DFT results

Crystal & Symmetry & Case & measured & Method & Result \\
\hline
LuTiO$_3$ & Pnma & - & - & r²SCAN+U, harmonic & r2SCAN+U top-to-bottom frequency ratio of the first phonon gap (1 if gapless) 1; zero-point energy (r2SCAN+U) 62.2 meV per atom; lattice vibrational entropy at 298 K from r²SCAN+U harmonic phonons 101.5 J/(mol K) \\
half-Heusler TaIrSn & - & element: Sn & - & PBEsol, harmonic & upper bound over lower bound of the lowest phononic bandgap from DFT-PBEsol (taken as 1 without a gap) 1.07; ZPE (PBEsol) 28.4 meV per atom; harmonic lattice entropy at 298 K from PBEsol phonons 103.8 J/(mol K); isochoric heat capacity at T = 298 K from harmonic lattice dynamics (DFT-PBEsol) 71.4 J/(mol K); PBEsol tin phonon band center 166 cm⁻¹; single-axis r.m.s. vibration amplitude of tin at 298 K calculated with the PBEsol functional 0.062 Å \\
NiAl$_3$ & P$\bar{6}$m2 & - & NiAl3 (orthorhombic, Pnma): standard entropy = 26.45 cal/(mol K) (298 K) & PET-OMAD-S (machine-learned potential) & entropy at 298.15 K 103.00 J/(mol K) \\
YScIn2N4 & R-3m & - & - & GGA-PBEsol & constant-pressure heat capacity at room temperature 166.88 J/(mol K); entropy at 298.15 K 172.56 J/(mol K); orientationally averaged refractive index in the long-wavelength limit 3.005 \\